DFT (r2SCAN) predicts that wurtzite indium phosphide (space group P6$_{3}$mc, #186) has a conventional cell volume of 102.9 Å³ and a number of atoms in the cell of 4.
DFT (r2SCAN) gives Ga$_{7}$PBi$_{6}$ (space group I$\bar{4}$m2, #119) a conventional cell volume (Z = 2) of 843.6 Å³.
DFT-PBE predicts that Ruddlesden-Popper barium orthoplumbate has a conventional cell volume of 255.9 Å³ and a number of atoms in the cell of 14.
DFT (r2SCAN) gives Ga4Al4P5As3 (space group Pmm2) a conventional cell volume of 340.0 Å³, a number of formula units Z of 1 and a volume per atom of 21.25 Å³.
r2SCAN+U predicts that TiTaO4 (space group I41md) has a conventional cell volume of 274.3 Å³ and a number of atoms in the cell of 24.
r2SCAN+U predicts that Ba$_{2}$NiPoO$_{6}$ (space group C2/m, #12) has a conventional cell volume (Z = 4) of 592.0 Å³ and a volume per atom of 14.80 Å³.
DFT (r2SCAN) gives CoSn$_{3}$ (space group Cmce, #64) a conventional cell volume of 676.2 Å³, a number of formula units Z of 8 and a volume per atom of 21.13 Å³.
DFT-PBEsol predicts that B2 NiGa (space group Pm$\bar{3}$m, #221) has a conventional cell volume of 23.98 Å³ and a number of atoms in the cell of 2.
DFT (r2SCAN) predicts that Sr3Ge6O9N4 (space group P3) has a conventional cell volume of 320.3 Å³ and a number of atoms in the cell of 22.
MACE-MPA-0 (machine-learned potential) predicts that TaNbN (space group Cm) has a conventional cell volume (Z = 6) of 246.4 Å³ and a volume per atom of 13.69 Å³.
DFT (r2SCAN) gives Ag$_{2}$TlPO$_{4}$ (space group I$\bar{4}$2m, #121) a conventional cell volume (16 atoms) of 237.9 Å³.
r2SCAN+SOC predicts that MgZn2WAs4 (space group I-42m) has a conventional cell volume of 380.3 Å³ and a number of atoms in the cell of 16.
r2SCAN+D3(BJ)-ATM predicts that W4MoS6Te4 (space group Cm) has a conventional cell volume of 647.7 Å³ and a number of formula units Z of 2.
DFT (r2SCAN) predicts that TaFePt$_{2}$ (space group P4/mmm, #123) has a conventional cell volume of 59.32 Å³ and a number of formula units Z of 1.
DFT (r2SCAN) predicts that Mo3Cr22Ni50 (space group P1) has a conventional cell volume of 840.0 Å³ and a number of atoms in the cell of 75.
r2SCAN+U predicts that SmBiV2W2O12 (space group Pc) has a conventional cell volume of 437.0 Å³ and a number of atoms in the cell of 36.
DFT (r2SCAN) gives LiPt$_{2}$Ge (space group Fm$\bar{3}$m, #225) a conventional cell volume (16 atoms) of 221.4 Å³.
DFT (r2SCAN) gives MnFeP2 (space group Pmc21) a conventional cell volume of 94.72 Å³ and a number of atoms in the cell of 8.
DFT (r2SCAN) gives Y$_{3}$Pd$_{4}$Ga$_{4}$ (space group Immm, #71) a conventional cell volume (Z = 2) of 416.8 Å³.
DFT (r2SCAN) predicts that Zr$_{4}$Ta$_{4}$Si$_{3}$Ge (space group I4mm, #107) has a conventional cell volume (24 atoms) of 438.9 Å³.
DFT (LDA) gives beta-indium monoselenide (space group P6$_{3}$/mmc, #194) a conventional cell volume (8 atoms) of 223.5 Å³.
PET-OMat-S (machine-learned potential) gives AuInSSe (space group R3m) a conventional cell volume (hexagonal axes) of 257.1 Å³ and a number of formula units Z of 3.
DFT (r2SCAN) gives Ba2CaCu2CdO6 (space group P4/mmm) a conventional cell volume (Z = 1) of 191.8 Å³.
MACE-MPA-0 (machine-learned potential) gives YTaMo4 (space group F-43m) a conventional cell volume (Z = 4) of 438.5 Å³.